First-principles data

Fe4Ni15Ge in No. 123 by r2SCAN+DMFT at 600 K with a fixed double counting, paramagnetic, with an assumed rate for phonons (remark: sensitive to the assumed scattering) → DMFT Seebeck coefficient at 600 K 24.4 uV/K